Computed values

defect chalcopyrite HgAl2Te4, hole carriers
functional: HSE06+SOC
largest ratio of power factor to scattering time at 300 K with a thermopower of at least 100 μV/K in magnitude: 6.6 ×10¹⁰ W/(m K² s)

tin monoxide (Pca2_1, No. 29), conduction electrons
functional: r²SCAN+SOC
peak relaxation-time-normalized power factor at 300 K: 12 ×10¹⁰ W/(m K² s)
peak relaxation-time-normalized power factor at 600 K: 43 ×10¹⁰ W/(m K² s)
peak relaxation-time-normalized power factor at 900 K: 78 ×10¹⁰ W/(m K² s)

Ag2GaBO4 (I-4, No. 82), hole carriers
functional: HSE06+SOC
peak relaxation-time-normalized power factor at 300 K: 29 ×10¹⁰ W/(m K² s)
peak relaxation-time-normalized power factor at 600 K: 35 ×10¹⁰ W/(m K² s)
peak relaxation-time-normalized power factor at 900 K: 35 ×10¹⁰ W/(m K² s)

strontium metaborate (P2_1/c, No. 14), conduction electrons
functional: HSE06+SOC
largest ratio of power factor to scattering time at 300 K with a thermopower of at least 100 μV/K in magnitude: 8.2 ×10¹⁰ W/(m K² s)

CuCdAlTe3 (Cm, No. 8), conduction electrons
functional: r²SCAN+SOC
largest ratio of power factor to scattering time at 300 K with a thermopower of at least 100 μV/K in magnitude: 1.8 ×10¹⁰ W/(m K² s)

BaHfOS2 (P4/mmm), electrons
functional: HSE06+SOC
peak relaxation-time-normalized power factor at 300 K: 4.1 ×10¹⁰ W/(m K² s)
peak relaxation-time-normalized power factor at 600 K: 11 ×10¹⁰ W/(m K² s)
peak relaxation-time-normalized power factor at 900 K: 21 ×10¹⁰ W/(m K² s)

Ba2Mg2P3 (C2/m, No. 12), hole carriers
functional: r²SCAN+SOC
remark: The undoped crystal's own electrons and holes change the coefficient by 10 μV/K or more up to 10¹⁸ per cm³ at 600 K and up to 10¹⁹ at 900 K, and the second set's often at heavier doping and lower temperature too. Those values, of which some even have their sign reversed, hang on the gap, and on giving electrons and holes the same relaxation time. r2SCAN usually makes a gap too narrow. HSE06 gives these bands a gap of 0.94 eV
peak relaxation-time-normalized power factor at 300 K: 6.5 ×10¹⁰ W/(m K² s)
peak relaxation-time-normalized power factor at 600 K: 11 ×10¹⁰ W/(m K² s)
peak relaxation-time-normalized power factor at 900 K: 12 ×10¹⁰ W/(m K² s)

Ba2GeAs2 (P2_1/c, No. 14), conduction electrons
functional: r²SCAN+SOC
remark: The undoped crystal's own electrons and holes change the coefficient by 10 μV/K or more up to 10¹⁸ per cm³ at 600 K and up to 10¹⁹ at 900 K, and the second set's often at heavier doping and lower temperature too. Those values hang on the gap, and on giving electrons and holes the same relaxation time. r2SCAN usually makes a gap too narrow. HSE06 gives these bands a gap of 0.91 eV
peak relaxation-time-normalized power factor at 300 K: 13 ×10¹⁰ W/(m K² s)
peak relaxation-time-normalized power factor at 600 K: 24 ×10¹⁰ W/(m K² s)
peak relaxation-time-normalized power factor at 900 K: 31 ×10¹⁰ W/(m K² s)